Simulation summary

Within r2SCAN, Fe2Pd9Ag intermetallic (P4/mmm, #123) is found to have a ρλ along the worst axis of 15.6 ×10⁻¹⁶ Ω m² and a spin polarization of the current of 43 %.